compound  symmetry  theory  result
Y2Hf3ScRh6  I4mm  PET-OMat-S (machine-learned potential)  unit-cell volume (24 atoms) 440.3 Å³
Lu2GeC  P63/mmc  r2SCAN+rVV10  unit-cell volume 149.8 Å³; number of atoms in the cell 8
WNbS2Te2  P-6m2  rev-vdW-DF2  unit-cell volume 133.5 Å³; number of formula units Z 1
TaW2SiMo2  I4/mmm  DFT (LDA)  unit-cell volume 360.6 Å³; number of atoms in the cell 24
Hf2TiMnAl3  P6mm  PET-OMat-S (machine-learned potential)  unit-cell volume (Z = 1) 118.1 Å³; volume per atom 16.87 Å³
Th2O2SeS  P4mm  SevenNet-0 (machine-learned potential)  unit-cell volume (Z = 1) 112.4 Å³
PbSrTi2O6  Fm-3m  DFT-PBEsol  unit-cell volume (40 atoms) 484.9 Å³; volume per atom 12.12 Å³
Na6Li5Cu3SnTe9  C2221  HSEsol  unit-cell volume 2378 Å³; number of formula units Z 4; volume per atom 24.77 Å³
ScAlSb2  P3m1  DFT-PBE  unit-cell volume 133.0 Å³; number of atoms in the cell 4
MgZn3S4  P3m1  DFT (LDA)  unit-cell volume 156.5 Å³; number of formula units Z 1
BeSe  P-3m1  DFT (LDA)  unit-cell volume (Z = 2) 70.15 Å³
Ba2CoGa  R3m  r2SCAN+rVV10  unit-cell volume (hexagonal axes, 12 atoms) 414.2 Å³